{"formula": "tetragonal LuBiO₄", "sg": "P42₁2", "xc": "r2SCANh", "volume of the conventional unit cell [Å³]": 299.8, "number of atoms in the cell": 24}
{"formula": "monoclinic SnGe₉", "sg": "Cm", "xc": "r²SCAN", "unit cell volume [Å³]": 479.4, "number of formula units Z": 2}
{"formula": "3R-CaSi2", "sg": "R-3m", "xc": "SevenNet-0 (machine-learned potential)", "conventional cell volume (hexagonal axes, 9 atoms) [Å³]": 203.5}
{"formula": "cubic Cs₂NbI₆", "sg": "Fm-3m", "xc": "GGA-PBEsol", "cell volume V [Å³]": 1460, "number of formula units Z": 4}